DFT results

| Crystal | Symmetry | Functional | Result |
|---|---|---|---|
| hafnium rhodium tin telluride Hf2Rh2SnTe | P-4m2 | DFT (r2SCAN) | ΔEf -0.9 eV per atom |
| NbPt6Cu5 | Cmmm | DFT (r2SCAN) | worst-axis ρ0λ 15.1 ×10⁻¹⁶ Ω m² |